First-principles data

r2SCAN + spin-orbit coupling gives orthorhombic HfSe2Cl12 [Fdd2, orthorhombic] a spin splitting of the valence band of 0.00 meV, a spin-orbit-induced spin splitting in the conduction band of 34 meV and a coefficient α of the linear-in-k spin splitting in the conduction band of 0.12 eV Å. r2SCAN gives monoclinic NaH5P2O6 [Cc, monoclinic] an energy above hull (E_hull) of 7 meV per atom, a cohesive energy of the solid of 4.17 eV atom⁻¹ and a D_calc of 2.16 g/cm3. r2SCAN+rVV10 gives SnAsTe3 [P21/m] a 11 component of the elastic stiffness tensor in Voigt notation of 33.9 GPa, a 12 component of the elastic stiffness tensor in Voigt notation of 17.8 GPa, a 13 component of the elastic stiffness tensor in Voigt notation of 19.7 GPa, a 22 component of the elastic stiffness tensor in Voigt notation of 70.9 GPa, a 23 component of the elastic stiffness tensor in Voigt notation of 19.7 GPa and a 33 component of the elastic stiffness tensor in Voigt notation of 58.7 GPa. r2SCAN predicts that monoclinic Cu2In2SiS6 [Cc, monoclinic] has a LTC in the direction of easiest heat flow at 300 K from the phonon Boltzmann equation at the r2SCAN level of 1.25 W/m-K. r2SCAN+rVV10 gives Rb3BS3 [P21/c] a pressure coefficient of the band gap dE_g/dP of -21.6 meV/GPa, a calculated volume deformation potential of the band gap a_V of 0.34 eV, a calculated hydrostatic deformation potential of the lowest direct gap (dE/d ln V) of 0.47 eV and a hydrostatic bulk modulus of 15.7 GPa. r2SCAN and PBEsol+U predicts that orthorhombic Ag2MnSnS4 [Pmn21, orthorhombic] has a 11 component of the elastic stiffness tensor in Voigt notation of 76.5 GPa, a 12 component of the elastic stiffness tensor in Voigt notation of 43.9 GPa, a 13 component of the elastic stiffness tensor in Voigt notation of 40.0 GPa, a 22 component of the elastic stiffness tensor in Voigt notation of 75.4 GPa, a 23 component of the elastic stiffness tensor in Voigt notation of 47.4 GPa and a 33 component of the elastic stiffness tensor in Voigt notation of 94.3 GPa. r2SCAN+rVV10 with HSE06 band edges gives a bilayer with PtS2 on top of HfSe2 a conduction band offset (top layer relative to the bottom layer) of 0.485 eV. r2SCAN gives Ti2RuRh [P4/mmm] a 11 component of the elastic stiffness tensor in Voigt notation of 299 GPa, a 12 component of the elastic stiffness tensor in Voigt notation of 191 GPa, a 13 component of the elastic stiffness tensor in Voigt notation of 162 GPa, a 33 component of the elastic stiffness tensor in Voigt notation of 335 GPa, a 44 component of the elastic stiffness tensor in Voigt notation of 78.0 GPa and a 66 component of the elastic stiffness tensor in Voigt notation of 77.7 GPa. HSE06 gives monoclinic MnGeO4 [C2/m, monoclinic] (remark: doubtful) a directionally averaged hole effective mass (harmonic mean) of 2.248 m0. r2SCAN predicts that tetragonal Y2TaPt3Si4 [P-4m2, tetragonal] has an ω_p of 3.28 eV, a Fermi velocity v_F (rms) of 4.14 ×10⁵ m/s, a bulk resistivity × electron mean free path of 24.6 ×10⁻¹⁶ Ω m², a lowest Drude plasma frequency of 1.60 eV, a Drude plasma energy (maximum over directions) of 3.85 eV and a ρλ product along the best axis of 18.9 ×10⁻¹⁶ Ω m². r2SCAN+U and HSE06 predicts that triclinic Zn2V3O8 [P1, triclinic] has a frequency of the strongest IR mode of 272 cm^-1, an IR intensity of the most intense mode of 1204 km/mol, an infrared intensity sum of 14561 km/mol and a highest polar LO phonon frequency of 831 cm^-1. r2SCAN+U+rVV10 predicts that monoclinic TlMnH2Cl8 [C2/m, monoclinic] has a net magnetization of 0.00 μB/atom. r2SCAN gives tetragonal CdZr2O2 [I4/mmm, tetragonal] a rigidity modulus of 74 GPa and a Young's modulus E of 184 GPa. PBEsol+DMFT at 600 K with a fixed double counting, paramagnetic predicts that FeCo2Pd2Pt [Cmmm] has a DMFT-calculated electronic gap of the paramagnet of 0.0 eV, a maximum instantaneous local moment along a single axis (DMFT) of 3.01 Bohr magnetons and a largest long-lived local moment along one axis in paramagnetic DMFT of 2.86 Bohr magnetons. HSE06 predicts that In_i in tetragonal indium(III) telluride [I41md, tetragonal] (remark: further charges may be stable) has a (+2/+1) charge transition level above the VBM of 0.01 eV, a (+2/+1) charge transition level below the CBM of 1.91 eV, a (+1/0) charge transition level above the VBM of 1.85 eV and a (+1/0) charge transition level below the CBM of 0.07 eV. r2SCAN predicts that trigonal CaBiIrO6 [P-31c, trigonal] has an average Bader charge of Ca of 1.60 e, an average Bader charge of Bi of 2.17 e, an average Bader charge of Ir of 2.31 e and an average Bader charge of O of -1.01 e.